First-principles data

We ran r2SCAN on hexagonal Ga3V2Zr3 (space group P63/mcm, hexagonal) and found that its hull distance is 27 meV/atom, its E_coh per atom is 4.88 eV/atom, its density of states at the Fermi energy is 0.51 per eV per atom, its bare Sommerfeld coefficient is 9.68 mJ/(mol K²) and its ρ_calc is 6.80 g cm⁻³.
When TiMoSe4 (space group Cmm2) (on the lattice of WMoSe4) is calculated with PBEsol+DMFT, the electronic specific heat coefficient is 9.834 mJ/(mol K²).
When tetragonal Cd2SrNa2 (space group I4/mmm, tetragonal) is calculated with r2SCAN, the hull distance is 93 meV/atom, the E_coh per atom is 1.35 eV/atom, the density of states at the Fermi energy is 0.60 per eV per atom, the bare Sommerfeld coefficient is 7.10 mJ/(mol K²) and the ρ_calc is 3.74 g cm⁻³.
We ran r2SCAN on tetragonal Li6WN4 (lithium nitridotungstate) (space group P42/nmc, tetragonal) and found that its entropy of lattice vibrations at 50 K is 4 J/(mol K), its entropy of lattice vibrations at 100 K is 23 J/(mol K), its entropy of lattice vibrations at 200 K is 84 J/(mol K), its entropy of lattice vibrations at 298 K is 148 J/(mol K), its entropy of lattice vibrations at 600 K is 305 J/(mol K) and its entropy of lattice vibrations at 1000 K is 436 J/(mol K).
We ran r2SCAN on Ba3Ge6O12N2 (space group P-3) and found that its entropy of lattice vibrations at 50 K is 58 J/(mol K), its entropy of lattice vibrations at 100 K is 166 J/(mol K), its entropy of lattice vibrations at 200 K is 363 J/(mol K), its entropy of lattice vibrations at 298 K is 520 J/(mol K), its entropy of lattice vibrations at 600 K is 856 J/(mol K) and its entropy of lattice vibrations at 1000 K is 1132 J/(mol K).
We ran r2SCAN on ErRhIn (space group P-62m) and found that its hull distance is 7 meV/atom, its density of states at the Fermi energy is 0.57 per eV per atom, its bare Sommerfeld coefficient is 4.02 mJ/(mol K²) and its ρ_calc is 10.35 g cm⁻³.
When rhombohedral Ce3KRb4Se8 (space group R-3m, rhombohedral) is calculated with r²SCAN+rVV10, the hull distance is 19 meV/atom, the E_coh per atom is 4.21 eV/atom, the density of states at the Fermi energy is 0.94 per eV per atom, the bare Sommerfeld coefficient is 35.5 mJ/(mol K²) and the ρ_calc is 4.56 g cm⁻³.
We ran PBEsol+DMFT on tetragonal Pt5FeV2 (space group P-4m2, tetragonal) and found that its electronic specific heat coefficient is 60.552 mJ/(mol K²).
We ran PBEsol on Hf2MoRu (space group P4/mmm) and found that its lowest optical phonon frequency at Γ (imaginary shown as negative) is 107.5 cm⁻¹, its direction-averaged CLTE at room temperature is 7.219 10⁻⁶/K, its linear thermal expansion coefficient perpendicular to the c axis at room temperature is 7.378 10⁻⁶/K, its c-axis coefficient of thermal expansion (CTE) at room temperature is 6.901 10⁻⁶/K, its macroscopic Grüneisen parameter at room temperature is 1.735 and its C_p at room temperature is 99.40 J/(mol K).
When cubic Al2Ni6Tb3 (space group Im-3m, cubic) is calculated with r2SCAN, the hull distance is 0.0 meV/atom, the density of states at the Fermi energy is 0.59 per eV per atom, the bare Sommerfeld coefficient is 15.4 mJ/(mol K²) and the ρ_calc is 8.38 g cm⁻³.
When trigonal Al2Ga4Ag2Mg3 (space group P-3m1, trigonal) is calculated with r2SCAN, the hull distance is 56 meV/atom, the E_coh per atom is 2.76 eV/atom, the density of states at the Fermi energy is 0.21 per eV per atom, the bare Sommerfeld coefficient is 5.4 mJ/(mol K²) and the ρ_calc is 5.00 g cm⁻³.
We ran PBEsol+DMFT on orthorhombic TaNi6Sb (space group Cmmm, orthorhombic) (cell parameters taken from Ni6BiSb) and found that its electronic specific heat coefficient is 14.512 mJ/(mol K²).